Simulation summary

Task: estimate the DFT (r2SCAN) result for Co9Cu5 [P3m1] (remark: another spin order may be lower).
Answer: magnetic moment 15.85 μB per formula unit

Task: estimate the hybrid DFT (HSE06) result for Mg2LaSmCu4 [P-6m2] (remark: another spin order may be lower).
Answer: magnetic moment 6.19 μB/formula unit

Task: estimate the DFT (r2SCAN) result for N3RbZn4 [R-3m].
Answer: net magnetic moment 0.00 μB per formula unit

Q: What does DFT (r2SCAN) give for NaPd3 [P6_3/mmc] (remark: the magnetic order is undecided)?
A: The magnetic moment is 0.5 μB/formula unit.

Q: What does DFT (r2SCAN) give for Dy4Fe2N7 [C2/m] (remark: 4f moments left out)?
A: The net moment is 0.00 μB/formula unit.

Q: What does r²SCAN+rVV10 give for K2NpSe4Sr [P2/m]?
A: The total spin moment is 0.00 μB/formula unit.

Task: estimate the r²SCAN+rVV10 result for Dy4S7Sc [C2/m] (remark: 4f moments left out).
Answer: magnetic moment 0.00 μB/formula unit

Task: estimate the DFT (r2SCAN) result for MnNiS4V [Imma].
Answer: magnetic moment 4.01 μB/formula unit